Task: estimate the TPSS result for Ni3Sn-type Ni3In (remark: other calculations of this phase find no net moment).
Answer: magnetic moment 0.59 μB/formula unit

Q: What does MS1 give for Ba2IrCoCd4 (Amm2, #38) (remark: another spin order may be lower)?
A: The magnetic moment is 1.60 μB/formula unit.

Q: What does DFT (r2SCAN) give for Co3Ga4 (P4/mmm)?
A: The magnetic moment is 0.00 μB/formula unit.

Q: What does DFT (r2SCAN) give for MgGa2 (I41/amd)?
A: The magnetic moment is 0.00 μB/formula unit.

Task: estimate the DFT (r2SCAN) result for Ba8Rh2Au3 (C2/m, #12).
Answer: magnetic moment 0.40 μB/formula unit

Q: What does DFT (PBEsol) give for dinickel germanide (P2_1/m, #11)?
A: The magnetic moment is 0.00 μB/formula unit.

Task: estimate the DFT (r2SCAN) result for AcGeRuO6 (P-31c).
Answer: magnetic moment 0.00 μB/formula unit

Q: What does r²SCAN+D3(BJ)-ATM give for K2VI3F (Immm) (remark: another spin order may be lower)?
A: The magnetic moment is 3.00 μB/formula unit.

Q: What does DFT (r2SCAN) give for LaFeSnN (P4/nmm, #129) (remark: another spin order may be lower)?
A: The magnetic moment is 2.35 μB/formula unit.

Q: What does DFT (r2SCAN) give for ZrNbO4 (C2/m, #12)?
A: The magnetic moment is 0.00 μB/formula unit.

Q: What does DFT (r2SCAN) give for lithium orthotantalate (P2/c, #13)?
A: The magnetic moment is 0.00 μB/formula unit.

Task: estimate the WC result for FeInAl2 (I4/mmm, #139).
Answer: magnetic moment 0.00 μB/formula unit